r2SCAN gives Hf3Ni7 (#2) a formation energy from the elements of -0.46 eV per atom.